Computed values

1. alpha-platinum dioxide (space group P-3m1): BEEF-vdW (remark: doubtful: it relaxed to a cell whose proportions differ from the given one's by over 8%) unit cell volume 39.21 Å³, number of atoms in the cell 3
2. In4Ga2P3As3 (space group Cm): PET-MAD-S 1.6 (machine-learned potential) volume of the conventional unit cell (24 atoms) 603.0 Å³
3. GeHf2N4 (space group Pm): PBE unit cell volume (Z = 2) 211.5 Å³
4. HfMn2Zn3 (space group P4/mmm): MACE-MPA-0 (machine-learned potential) unit cell volume (Z = 1) 91.58 Å³
5. In2Te2S3 (space group C2/m): PBEsol+D3 (remark: doubtful: it relaxed to a cell whose proportions differ from the given one's by over 8%) unit-cell volume (14 atoms) 368.3 Å³
6. Mg2Sn3O8 (space group P6_3mc): PBE conventional cell volume (Z = 2) 327.5 Å³
7. Sc3H2FBr3I3 (space group Cm): HSE06+D3(BJ) unit cell volume 504.1 Å³, number of atoms in the cell 24, volume per atom 21.01 Å³
8. strontium tetraborate (space group Pmn2_1): BEEF-vdW cell volume V (Z = 2) 207.8 Å³, volume per atom 8.660 Å³
9. Au2SiS3 (space group P-1): r2SCAN cell volume (Z = 2) 328.4 Å³
10. Bi3TiAl2O9 (space group P4/mmm): PBEsol unit cell volume (Z = 1) 167.4 Å³
11. In2Se3 (space group Fddd): r2SCAN+rVV10 volume of the conventional unit cell 2071 Å³, number of formula units Z 16, volume per atom 25.89 Å³
12. antiperovskite Yb3PbO: r2SCAN unit cell volume (5 atoms) 109.1 Å³
13. ordered LaIn0.5Ga0.5 (space group P4/mmm): PBEsol unit cell volume (4 atoms) 110.0 Å³, volume per atom 27.49 Å³
14. VRhZn (space group P4/nmm): HSE06 cell volume V (Z = 2) 80.71 Å³
15. MnCo (space group Pmma): HSE06 volume of the conventional unit cell (Z = 2) 39.38 Å³
16. Co3RhSi2 (space group R-3m): r2SCAN conventional cell volume (hexagonal axes) 2277 Å³, number of atoms in the cell 198